{"compound": "NbV₂B₄(0 1 1) surface", "space_group": "Immm, No. 71", "system": "outermost layer half a layer of Nb, subsurface V", "method": "DFT-r2SCAN", "outward relaxation of surface Nb atoms relative to the slab center [Å]": -0.09}
{"compound": "Ca2BN2F", "space_group": "Pnma", "system": "(001) surface, ending in Ca over N", "method": "DFT-r2SCAN", "outward relaxation of surface Ca atoms relative to the slab center [Å]": -0.18}
{"compound": "Ca₃NiAg(1 0 1̄) surface", "space_group": "P2₁/m, No. 11", "system": "outermost layer CaAg, subsurface Ca", "method": "DFT-r2SCAN", "outward relaxation of surface Ca atoms relative to the slab center [Å]": -0.07, "outward relaxation of surface Ag atoms relative to the slab center [Å]": -0.18}
{"compound": "TaVO₅(0 0 1) surface", "space_group": "P4/n, No. 85", "system": "outermost layer O (out of 5 O), subsurface Ta, 4 O (out of 5 O) and 2 V", "method": "DFT-r2SCAN", "outward relaxation of surface O atoms relative to the slab center [Å]": 0.17}
{"compound": "ZnSO4·H2O", "space_group": "C2/c", "system": "(11-1) surface, ending in O over SOH", "method": "DFT-r2SCAN", "outward relaxation of surface O atoms relative to the slab center [Å]": -0.13}
{"compound": "Zn₃BeTe₄(1 0 2) surface", "space_group": "I4̄2m, No. 121", "system": "outermost layer Te, subsurface Zn₃BeTe₂", "method": "r2SCAN+rVV10", "outward relaxation of surface Te atoms relative to the slab center [Å]": 0.19}
{"compound": "palmierite-type barium phosphate(011̄2) surface", "system": "outermost layer BaO, subsurface O", "method": "DFT-r2SCAN", "outward relaxation of surface Ba atoms relative to the slab center [Å]": -0.23, "outward relaxation of surface O atoms relative to the slab center [Å]": 0.10}
{"compound": "C₁₆H₁₂MnN₂O₄(0 1 1) surface", "space_group": "P1̄, No. 2", "system": "outermost layer NH, subsurface H (out of CH), C, C, 2 C (out of C₂H) and H", "method": "r2SCAN+rVV10", "outward relaxation of surface N atoms relative to the slab center [Å]": -0.13, "outward relaxation of surface H atoms relative to the slab center [Å]": -0.05}
{"compound": "In2AsP", "space_group": "I-42d", "system": "(001) surface, ending in half a plane of In over AsP", "method": "r2SCAN+rVV10", "outward relaxation of surface In atoms relative to the slab center [Å]": -1.16}
{"compound": "iron(II) tetrafluoroborate (Fe(BF₄)₂)", "space_group": "C2/m, No. 12", "system": "(1 1 0) slab, outermost layer F, subsurface F and B", "method": "r2SCAN+U+rVV10", "outward relaxation of surface F atoms relative to the slab center [Å]": -0.01}
{"compound": "La₂ZnAl(0 0 1) surface", "space_group": "P4/mmm, No. 123", "system": "outermost layer half a layer of Zn, subsurface La", "method": "DFT-r2SCAN", "outward relaxation of surface Zn atoms relative to the slab center [Å]": -0.17}
{"compound": "NpRh₂Ge₂(1 0 3) surface", "space_group": "I4/mmm, No. 139", "system": "outermost layer Rh, subsurface Ge", "method": "DFT-r2SCAN", "outward relaxation of surface Rh atoms relative to the slab center [Å]": -0.45}